Simulation summary

r2SCAN with HSE06's shift run on amorphous Se-Te-As (27 at.% Te and 14 at.% As, balance Se) finished: RI at 1550 nm = 3.422
PET-OMat-S (machine-learned potential) run on YInGa2N4 in I-4 finished: single-crystal elastic constant C44 = 74.32 GPa, polycrystalline Poisson's ratio ν (Hill average) = 0.327, polycrystalline longitudinal sound velocity = 5.914 km/s, speed of sound (shear waves, polycrystal) = 2.996 km/s, Debye temperature derived from elastic moduli = 412.2 K
r2SCAN+U+rVV10 run on Rb2MnCl4 in I4/mmm finished: constant-volume specific heat (Cv, 298 K) = 0.458 J/(g K)
r²SCAN run on Pr2Cd6O8(O2) in No. 14 finished: ρ_calc = 6.70 g/cm3, energy relative to competing phases = 69 meV atom⁻¹
r²SCAN run on double perovskite Cs2KAgF6 finished: Néel temperature = 6.7 K, mean-field transition temperature T_MF = 9.0 K, T_CW = -11 K, bandwidth of the spin-wave dispersion = 2.5 meV
r²SCAN run on La3Rh7Pd2 in No. 166 finished: interband part of Im ε(ω) at a photon energy of 0.5 eV = 92, interband part of Im ε(ω) at a photon energy of 0.75 eV = 72, interband part of Im ε(ω) at a photon energy of 1 eV = 45, interband part of Im ε(ω) at a photon energy of 1.25 eV = 41, interband part of Im ε(ω) at a photon energy of 1.5 eV = 38, interband part of Im ε(ω) at a photon energy of 2 eV = 25
r²SCAN run on LaSc2MgAu4 in R-3m finished: ratio of absorption cross-section to particle volume for a small sphere suspended in water at wavelengths of 400 to 700 nm = 30 μm²/μm³, ratio of absorption cross-section to particle volume for a small sphere suspended in water at wavelengths of 700 to 1350 nm = 3.4 μm²/μm³
r²SCAN run on ScTaGe in No. 129, (0 0 1) slab, terminated by Sc over Ge finished: γ_surf = 1.1 J/m²
r2SCAN+U run on Na2MgMn2O6 in No. 12 finished: electron effective mass along b = 1.8 mₑ, effective mass of electrons at an angle of 11° to the crystallographic a axis = 2.1 mₑ, electron mass 11° off the ab-plane normal = 4.5 mₑ
SevenNet-l3i5 (machine-learned potential) run on Ba2HfZrAu4Ga4 in No. 44 finished: volume = 24 Å^3/atom
r²SCAN run on Ba2BiGaO6 in No. 166 finished: mean Bader basin volume V_Bader of Ba = 23.0 Å^3, mean Bader basin volume V_Bader of Bi = 12.0 Å^3, mean Bader basin volume V_Bader of Ga = 7.0 Å^3, mean Bader basin volume V_Bader of O = 13.7 Å^3
r2SCAN+DMFT at 600 K with a fixed double counting, paramagnetic run on VMn3Al2 in No. 164, double counting: fixed, bands: r2scan, kelvin: 600 finished: band gap of the paramagnetic state from DMFT = 0.0 eV, largest PM-state long-lived site magnetic moment along one axis calculated with DMFT = 2.10 μB, largest single-axis instantaneous local moment from dynamical mean-field theory = 2.67 μB
r²SCAN run on LaPtCu in No. 187 (remark: metallic, and in good metals electrons carry most of the heat) finished: ratio of bulk modulus to shear modulus = 5.63, speed of sound (longitudinal) = 3.43 km/s, sound velocity v_T (shear mode) = 1.30 km/s, Debye-averaged speed of sound = 1.47 km/s, characteristic Debye temperature Θ = 157 K, κ_min = 0.43 W m⁻¹ K⁻¹
r2SCAN+rVV10 run on B2TeS2 in No. 11 finished: net magnetization = 0.0 μB/atom
r2SCAN0 run on orthorhombic YFO in No. 62 finished: Fe spin magnetic moment m_s = 4.06 μB
SG4 run on V10Si6C in No. 162 (remark: doubtful: it includes the strain energy of another functional's geometry) finished: ΔE_f = -0.8 eV per atom
HSE06 run on chromium(VI) oxide in No. 62 finished: calculated electronic band gap = 2.7 eV [experiment: CrO3 (Ama2): optical gap = 2.0 eV (crystalline)]
r²SCAN run on PbAlTeO6 in No. 163 finished: V_zz at the Te nucleus = 4.30 ×10²¹ V/m², EFG asymmetry parameter η at the Te site = 0.00, V_zz at the O nucleus = 10.6 ×10²¹ V/m², EFG asymmetry parameter η at the O site = 0.92, magnitude of the O quadrupole coupling constant = 6.54 MHz, maximum oxygen nuclear quadrupole resonance (NQR) frequency = 1.75 MHz
PBEsol run on HfZr2Rh6Ga3 in Immm, at 2.5 GPa finished: lowest ω_opt(Γ) (< 0 if imaginary) = 101.8 cm⁻¹
r²SCAN run on SrMnIrAs2 in I-4m2 finished: maximum spin moment within an atomic sphere = 3.55 μB
HSE06 + SOC run on Tl2CdGeTe4 in No. 121, conduction electrons finished: max. power factor/τ (T = 300 K) = 11 ×10¹⁰ W/(m K² s), max. power factor/τ (T = 600 K) = 31 ×10¹⁰ W/(m K² s), max. power factor/τ (T = 900 K) = 49 ×10¹⁰ W/(m K² s)
r²SCAN run on L12 Ni3Ge (remark: without LO-TO splitting) finished: highest-frequency Γ mode without LO–TO splitting = 297 cm⁻¹
r²SCAN run on La2Rh2Ag in No. 127 finished: Re ε_r at 633 nm wavelength = -0.57, imaginary relative permittivity (2nk) at 633 nm = 25
PBEsol run on Cu6Al in No. 166 finished: ΔE_f = 0.0 eV per atom
r²SCAN run on Na2BaSnO4 in No. 121 finished: energy above the hull (EAH) = 65 meV atom⁻¹, atomization energy per atom = 4.42 eV per atom, ρ_calc = 4.75 g/cm3, energy of formation including the spin-orbit interaction = -2.066 eV per atom
r2SCAN+rVV10 run on Y8PtGe3Te4 in No. 166 finished: Y 4d partial density of states at the Fermi level per eV per Y atom = 0.56, Pt 5d partial density of states at the Fermi level per eV per Pt atom = 0.16, Ge 4s partial density of states at the Fermi level per eV per Ge atom = 0.004, Ge 4p partial density of states at the Fermi level per eV per Ge atom = 0.10, Te 5s partial density of states at the Fermi level per eV per Te atom = 0.006, Te 5p partial density of states at the Fermi level per eV per Te atom = 0.058
r2SCAN+rVV10 run on GaGeSb in No. 164 finished: bulk elastic modulus = 58 GPa
r²SCAN run on CaBe2N2 in No. 140 finished: magnitude of the Be quadrupole coupling constant = 1.56 MHz, maximum beryllium nuclear quadrupole resonance (NQR) frequency = 0.781 MHz, V_zz at the N nucleus = 2.73 ×10²¹ V/m², EFG asymmetry parameter η at the N site = 0.11, magnitude of the N quadrupole coupling constant = 1.35 MHz, maximum nitrogen nuclear quadrupole resonance (NQR) frequency = 1.05 MHz
r²SCAN run on Mn5Fe2 in C2/c finished: volume = 13 Å^3/atom
PBEsol run on Cr8Ru in No. 139 finished: ΔE_f = 0.1 eV per atom
r2SCAN+rVV10 run on Sr2BiScO6 in No. 14 finished: ρ_calc = 6.37 g/cm3, energy relative to competing phases = -62 meV atom⁻¹, atomization energy per atom = 5.52 eV per atom
r²SCAN run on PdAgZn4 in No. 65 finished: ratio of absorption cross-section to particle volume for a small sphere suspended in water at wavelengths of 400 to 700 nm = 22 μm²/μm³, ratio of absorption cross-section to particle volume for a small sphere suspended in water at wavelengths of 700 to 1350 nm = 2.4 μm²/μm³